Computed values

Within r2SCAN, La3CuAg2 in Cmmm is found to have an energy of formation of -0.21 eV per atom. Within r²SCAN+U+rVV10, C2H7CoO8P in P21/c, #14 is found to have an energy of formation of -1.25 eV per atom. Cs2HfCl4F2 in C2/m, #12 was studied in r²SCAN+rVV10, where its energy of formation equals -2.84 eV per atom. Within MS1, Sr2ZrSnO6 in P21/c, #14 (remark: doubtful: it includes the strain energy of another functional's geometry) is found to have an energy of formation of -2.92 eV per atom. P4S3 in Pnma was studied in r²SCAN+D4, where its energy of formation equals -0.15 eV per atom. Experiment gives P4S3 (A) a formation enthalpy of -53.5 kcal/mol (298 K). Within r²SCAN+rVV10, In2Se3 (indium(III) selenide) in I41md, #109 is found to have an energy of formation of -0.63 eV per atom. As measured, In2Se3 (hexagonal) has a formation enthalpy of -343 kJ/mol. Within r2SCAN, RbZn4As2P in P4/mmm, #123 is found to have an energy of formation of -0.40 eV per atom. Mg2ZnAl in P1, #1 was studied in LDA (remark: doubtful: it includes the strain energy of another functional's geometry), where its energy of formation equals -0.01 eV per atom. Ti2CoAl3 in R-3m, #166 was studied in TM, where its energy of formation equals -0.44 eV per atom. Within r2SCAN, Zn2InAl2 in I4/mmm is found to have an energy of formation of 0.07 eV per atom. Within vdW-DF3-opt2, Sb2Te2SeS in P-1, #2 is found to have an energy of formation of -0.14 eV per atom. LiBaP in P63/mmc, #194 was studied in HSE06, where its energy of formation equals -1.05 eV per atom.